## monoclinic PbU₂O₄Br₄ [C2/m]
r2SCAN+rVV10 results
conventional cell volume: 1104 Å³
number of atoms in the cell: 44
volume per atom: 25.08 Å³

## fergusonite LuNbO4 [C2/c]
r²SCAN results
cell volume: 284.6 Å³
number of atoms in the cell: 24
volume per atom: 11.86 Å³

## rock-salt TiC
DFT-LDA results
cell volume V: 77.59 Å³
number of atoms in the cell: 8
volume per atom: 9.699 Å³

## monoclinic CsK₂MnCl₈ [P2/m]
r2SCAN+U+rVV10 results
unit-cell volume: 320.0 Å³
number of atoms in the cell: 12
volume per atom: 26.67 Å³

## monoclinic TiW₄ [C2/m]
r²SCAN results
conventional cell volume (Z = 2): 158.6 Å³

## orthorhombic ordered InP₀.₅As₀.₅ [Pca2₁]
r²SCAN results
unit cell volume (16 atoms): 396.6 Å³
volume per atom: 24.79 Å³

## tetragonal CsK₂AgO [P4/mmm]
r2SCAN+rVV10 results
unit cell volume (5 atoms): 161.4 Å³

## tetragonal Nb₅Ge₃ [I4/mcm]
AM05 results
unit cell volume (32 atoms): 520.0 Å³
volume per atom: 16.25 Å³

## tetragonal Ca₂LuPd₇P₃ [I-4m2]
GGA-PBEsol results
volume of the conventional unit cell: 442.0 Å³
number of atoms in the cell: 26

## monoclinic TaS₂Cl₂ [C2/m]
GGA-PBE results
unit cell volume (20 atoms): 533.8 Å³

## rhombohedral V₂RhC [R3m]
MACE-MPA-0 (machine-learned potential) results
unit cell volume (hexagonal axes, 12 atoms): 142.5 Å³

## orthorhombic LaIrIn₄ [Pmma]
r²SCAN results
cell volume: 283.2 Å³
number of formula units Z: 2

## tetragonal Ba₃Ti₂S₇ [I4/mmm]
GGA-PBEsol results
unit cell volume (24 atoms): 558.9 Å³

## Mg2Pd3Sn [P-3m1]
PET-OMAD-S (machine-learned potential) results
unit cell volume: 96.77 Å³
number of atoms in the cell: 6

## tetragonal W₄VRu [P4/mmm]
r²SCAN results
unit cell volume: 90.78 Å³
number of formula units Z: 1
volume per atom: 15.13 Å³

## tetragonal InGaSbAs [P4/nmm]
PET-OMAD-S (machine-learned potential) results
cell volume: 182.0 Å³
number of formula units Z: 2
volume per atom: 22.75 Å³

## tetragonal Li₈GdCu [P4/mmm]
r²SCAN results
conventional cell volume: 413.2 Å³
number of atoms in the cell: 20
volume per atom: 20.66 Å³

## monoclinic KBiScOsO₆ [P2₁]
HSE results
cell volume V: 262.2 Å³
number of atoms in the cell: 20

## orthorhombic Au₈In₂SnPbSb₄ [Cmmm]
MACE-MPA-0 (machine-learned potential) results
unit cell volume (32 atoms): 777.5 Å³

## orthorhombic SnPbGe₂ [Pmc2₁]
HSE12 results
volume of the unit cell (Z = 2): 238.9 Å³

## Ba2ScBiO6 [R-3]
MACE-MPA-0+D3(BJ) (machine-learned potential) results
unit-cell volume (hexagonal axes): 449.1 Å³
number of atoms in the cell: 30

## tetragonal Sr₂ZrTiO₆ [P4mm]
GGA-PBEsol results
unit cell volume: 131.0 Å³
number of formula units Z: 1

## tetragonal TlGaTe₂ [I4/mcm]
PET-OMat-S (machine-learned potential) results
unit cell volume (Z = 4): 519.6 Å³

## B2 ZrRu [Pm-3m]
r²SCAN results
cell volume V: 34.64 Å³
number of atoms in the cell: 2

## sulvanite Cu3NbSe4 [P-43m]
HSEsol results
unit cell volume: 179.4 Å³
number of atoms in the cell: 8
volume per atom: 22.43 Å³

## Sc5GaN6 [C2/m]
GGA-PBE results
unit cell volume (24 atoms): 270.4 Å³

## rhombohedral In₆AlP₄As₃ [R3m]
r2SCAN+rVV10 results
cell volume (hexagonal axes): 1084 Å³
number of atoms in the cell: 42

## rhombohedral PbZnSeTe [R3m]
GGA-PBEsol results
cell volume V (hexagonal axes, 12 atoms): 302.1 Å³
volume per atom: 25.18 Å³

## cubic CuNbF₆ [Fm-3m]
HSE results
volume of the conventional unit cell (Z = 4): 565.3 Å³
volume per atom: 17.67 Å³

## monoclinic K₃VO₃(OH) [P2₁/m]
r2SCAN+U+rVV10 results
unit cell volume (Z = 2): 270.2 Å³

## tetragonal SrRuO₄ [I4₁/a]
r²SCAN results
volume of the conventional unit cell (24 atoms): 349.9 Å³

## tetragonal Rb₂MgSiTe₄ [I-42m]
HSE results
cell volume: 572.9 Å³
number of formula units Z: 2